DyFe4Al8 in I4/mmm
functional: r2SCAN meta-GGA
R at λ = 450 nm: 47 %
R at λ = 550 nm: 46 %
R at λ = 633 nm: 52 %
R at λ = 650 nm: 53 %

CrRbP2S7 in C2, no. 5
functional: r2SCAN meta-GGA
volume per atom: 25 Å³ per atom

eringaite (Sc2Ca3Si3O12)
functional: r2SCAN meta-GGA
single-crystal elastic constant C11: 274 GPa
single-crystal elastic constant C12: 79.1 GPa
single-crystal elastic constant C44: 72.1 GPa

cubic CuI(110) contacted by cubic TmAu(110)
functional: r2SCAN+rVV10 with HSE06 band edges
remark: this method failed a lab check: a barrier's change between two metals on one substrate; 4f levels left out
n-SBH: 1.37 eV
p-SBH: 1.18 eV

La6AgIn5 in Cmmm
functional: r2SCAN meta-GGA
abs. cross section per particle volume (small sphere in water, 400–700 nm): 19 μm²/μm³
abs. cross section per particle volume (small sphere in water, 700–1350 nm): 4.6 μm²/μm³

InIr2B2 in I4/mmm, no. 139
functional: r2SCAN meta-GGA
CIELAB lightness L*: 72
CIELAB a*: -1
CIELAB b*: 0.00
CIELAB chroma: 1

TaSi7C8 in Cm, no. 8, V_{Si}^0 (site 6 of 7), simulation box of 32 atoms
functional: r2SCAN meta-GGA
density of states N(E) averaged over approximately E_F ± 0.4 eV: 0.150 states/eV per atom

Mg2Rb3I2Br5 in I4/mmm, no. 139
functional: r2SCAN+rVV10
formation energy from the elements: -1.8 eV/atom

TiCo2Ge in Fm-3m, no. 225
functional: r2SCAN meta-GGA
average vibrational frequency of the cobalt atoms: 198 1/cm
average vibrational frequency of the titanium atoms: 260 1/cm
average vibrational frequency of the germanium atoms: 191 1/cm

MoW2Se6 in P-6m2, no. 187, at p = 1.5 GPa
functional: mTASK
electron band mass: 0.73 m₀

(100)-oriented LaNaSb2O7 surface in Imma, no. 74
functional: r2SCAN meta-GGA
surface energy per unit area: 1.5 J/m²

FeCu2F6 in Cmcm, no. 63
functional: r2SCAN+U
calculated density: 3.66 g cm⁻³
energy above the convex hull of competing phases: 136 meV/atom

C6H8BaO10S2 in P-1
functional: r2SCAN+rVV10
formation energy from the elements: -1.0 eV/atom

Ni2NbHfSi4 in P4mm, no. 99
functional: r2SCAN meta-GGA
remark: doubtful
maximum site-projected spin moment: 0.435 Bohr magnetons

LaSeO4F in C2/m, no. 12
functional: r2SCAN meta-GGA
F_vib including zero-point energy at 50 K: 64 meV/atom
F_vib including zero-point energy at 100 K: 61 meV/atom
F_vib including zero-point energy at 200 K: 48 meV/atom
F_vib including zero-point energy at 298 K: 27 meV/atom
F_vib including zero-point energy at 600 K: -75 meV/atom
F_vib including zero-point energy at 1000 K: -265 meV/atom

Sc2RaSi3O10 in P21/m, no. 11
functional: r2SCAN meta-GGA
d_NN(Si–O): 1.60 Å
d_NN(Sc–O): 2.04 Å
d_NN(Ra–O): 2.77 Å